Simulation summary

When MgTe6O13 in R-3 is calculated with r2SCAN, the total spin moment is 0.00 μB per formula unit.